Computed values

r2SCAN+SOC predicts that holes in Ca2Bi2O5 in P21/c has a Seebeck coefficient at 900 K (doping 1e+18 per cm³) of 711 μV/K, a Seebeck coefficient at 900 K (doping 1e+19 per cm³) of 513 μV/K, a Seebeck coefficient at 900 K (doping 1e+20 per cm³) of 316 μV/K and a Seebeck coefficient at 900 K (doping 1e+21 per cm³) of 132 μV/K.